Simulation summary

orthorhombic strontium calcium bismuth oxide (SrCa4Bi2O2) in Pmm2, orthorhombic / HSE (remark: doubtful: it includes the strain energy of another functional's geometry) / alloy formation enthalpy from the P4/mmm parent compounds Sr5Bi2O2 and Ca5Bi2O2: 9.033 meV atom⁻¹